{"compound": "amorphous Si3N4", "system": "interstitial N, mean over sites", "method": "hybrid DFT (HSE06)", "remark": "this method failed its lab check in oxides; a learned potential made the glass", "(0/+) donor level above the valence band [eV]": 0.86, "(0/+) donor level below the conduction band [eV]": 3.35, "(−/0) acceptor level above the valence band [eV]": 1.25, "(−/0) acceptor level below the conduction band [eV]": 2.96, "(2−/−) double acceptor level above the valence band [eV]": 2.85, "(2−/−) double acceptor level below the conduction band [eV]": 1.36}
{"compound": "Ca2AuSb", "space_group": "Fm-3m", "system": "Te on Sb's site", "method": "r2SCAN+rVV10 with HSE06 band edges", "(0/+) donor level above the valence band [eV]": 0.36, "(0/+) donor level below the conduction band [eV]": 0.00}
{"compound": "Ag2SnTe2S", "space_group": "Cmc21, orthorhombic", "system": "nitrogen on the tellurium site", "method": "hybrid DFT (HSE06)", "(−/0) acceptor level above the valence band [eV]": 0.15, "(−/0) acceptor level below the conduction band [eV]": 0.44}
{"compound": "SrLaGa3O7", "space_group": "Cmm2, orthorhombic", "system": "interstitial hydrogen atom", "method": "r2SCAN with HSE06 band edges", "(−/+) transition level above the valence band [eV]": 3.69, "(−/+) transition level below the conduction band [eV]": 1.35}
{"compound": "RhSF", "space_group": "P3m1, trigonal", "system": "oxygen on the fluorine site", "method": "r2SCAN+rVV10 with HSE06 band edges", "(−/0) acceptor level above the valence band [eV]": 0.86, "(−/0) acceptor level below the conduction band [eV]": 1.19}
{"compound": "C5H5AgClN3O3", "space_group": "P21212, orthorhombic", "system": "nitrogen vacancy, multiplicity 4, Wyckoff letter c, fractional position 0.07, 0.65, 0.17", "method": "DD-RSH-CAM", "(0/+) donor level above the valence band [eV]": 1.72, "(0/+) donor level below the conduction band [eV]": 3.82, "(−/0) acceptor level above the valence band [eV]": 3.84, "(−/0) acceptor level below the conduction band [eV]": 1.71}
{"compound": "C14H10Br2Cu2N4", "space_group": "C2/c, monoclinic", "system": "sulfur on the nitrogen site, site (0.07, 0.27, 0.09), multiplicity 8, Wyckoff letter f", "method": "r2SCAN+rVV10 with HSE06 band edges", "remark": "further charges may be stable", "(−/0) acceptor level above the valence band [eV]": 1.60}
{"compound": "cubic CeO2", "system": "interstitial hydrogen atom", "method": "r2SCAN with HSE06 band edges", "(0/+) donor level above the valence band [eV]": 3.00, "(0/+) donor level below the conduction band [eV]": 0.51}
{"compound": "C9H8O4S", "space_group": "P-1, triclinic", "system": "oxygen vacancy, 2i Wyckoff site with reduced coordinates (0.24, 0.61, 0.89)", "method": "hybrid DFT (HSE06)", "(−/0) acceptor level above the valence band [eV]": 3.23, "(−/0) acceptor level below the conduction band [eV]": 0.11}
{"compound": "argutite (GeO2)", "system": "chlorine on the oxygen site", "method": "hybrid DFT (HSE06)", "remark": "further charges may be stable", "(0/+) donor level above the valence band [eV]": 3.74, "(0/+) donor level below the conduction band [eV]": 0.02}
{"compound": "HgIn4P4S", "space_group": "R3m, rhombohedral", "system": "carbon on the phosphorus site, Wyckoff position 3a (0, 0, 0.25)", "method": "hybrid DFT (HSE06)", "(0/+) donor level above the valence band [eV]": 0.03, "(0/+) donor level below the conduction band [eV]": 1.14, "(−/0) acceptor level above the valence band [eV]": 0.04, "(−/0) acceptor level below the conduction band [eV]": 1.13}
{"compound": "ZnAs2O4", "space_group": "P21/c, monoclinic", "system": "native oxygen interstitial", "method": "hybrid DFT (HSE06)", "remark": "further charges may be stable", "(2−/0) transition level above the valence band [eV]": 3.68, "(2−/0) transition level below the conduction band [eV]": 1.16}